Formula, Space group, Functional, Result
TiZrO4, P21/c, DFT-PBEsol, unit cell volume 138.0 Å³; number of atoms in the cell 12
Ta4AuC2P, P-6m2, DFT-PBEsol, unit cell volume 111.6 Å³; number of atoms in the cell 8
La2PtBiSb, R3m, r²SCAN+D4, volume of the conventional unit cell (hexagonal axes) 445.1 Å³; number of atoms in the cell 15; volume per atom 29.67 Å³
KNbS3, Pm-3m, DFT (LDA), unit cell volume 108.6 Å³; number of atoms in the cell 5